Computed values

Li3InO3 in R-3 by DFT (r2SCAN) -> unit cell volume (hexagonal axes) 421.7 Å³, number of atoms in the cell 42, volume per atom 10.04 Å³
FeZrF6 in Fm-3m by PET-OMat-S (machine-learned potential) -> conventional cell volume (Z = 4) 556.1 Å³, volume per atom 17.38 Å³
Sr2Ni3PdSn4 in P-4m2 by DFT (r2SCAN) -> conventional cell volume 213.2 Å³, number of atoms in the cell 10, volume per atom 21.32 Å³
CuMgPI in P4/mmm by DFT (r2SCAN) -> unit cell volume (Z = 1) 82.67 Å³, volume per atom 20.67 Å³